Simulation summary

Compound	Space group	Case	Theory	Mean distance from Se to its 3 nearest neighbours [Å]
Hf₂Ti₂Te₃Se₃	#2	superlattice, 2/2 stacking	DFT (PBEsol)	2.597
VZr₂Se₃S₃	#1	-	r2SCAN+D3(BJ)	2.635